At the DFT-HSE06 level, Ir₈Li₃ZnGe₄ [I4/mmm, No. 139] shows a volume of the unit cell (Z = 2) of 418.0 Å³.
At the DFT-PBEsol level, BaMg₃La₂ [P4/mmm, No. 123] shows a volume of the unit cell (Z = 1) of 195.8 Å³ and a volume per atom of 32.63 Å³.